Calculated properties

monoclinic hafnium dioxide, complex formed by F in an interstitial position and Ba on the Hf site (Fᵢ–Ba_Hf)
functional: HSE
remark: Ba_Hf–F_i can rearrange into a lower defect; F_i can rearrange into a lower defect
binding energy (positive if they attract) (Ba_Hf(-2) + F_i(-1) → Ba_Hf–F_i(-3)): 0.53 eV

diamond cubic Si (Fd-3m), B on Si's site next to Ge on Si's site
functional: HSE
binding energy (positive if they attract) (B_Si(-1) + Ge_Si(0) → B_Si–Ge_Si(-1)): -0.02 eV

gallium monoarsenide, complex formed by an As vacancy and Se on the As site (VAs–SeAs)
functional: HSE
remark: Se_As–v_As(-2) can rearrange into a lower defect; Se_As–v_As can rearrange into a lower defect; v_As can rearrange into a lower defect
binding energy (positive if they attract) (Se_As(+1) + v_As(-1) + 2 e⁻ → Se_As–v_As(-2)): 0.73 eV